First-principles data

With PBEsol, we obtain for hcp Y (P63/mmc) a unit cell volume of 62.35 Å³ and a number of atoms in the cell of 2. Calculations on Cu2HgSnSeTe3 (No. 8) with r2SCAN yield a unit cell volume (Z = 2) of 461.6 Å³ and a volume per atom of 28.85 Å³. Calculations on Sb4Te3 (P-3m1) with r2SCAN+rVV10 yield a unit cell volume (21 atoms) of 675.8 Å³. With PBE, we obtain for Ta6Cr3Mn3C2 (No. 44) a unit cell volume of 752.6 Å³, a number of atoms in the cell of 56 and a volume per atom of 13.44 Å³.